formula  space group  method  remark  result
Sr3CrMnO7  Aea2  DFT-r2SCAN  -  total magnetization 0.00 μB per formula unit
corundum-type vanadium sesquioxide  -  BLYP  other calculations of this phase find no net moment  total magnetic moment 4.00 μB per formula unit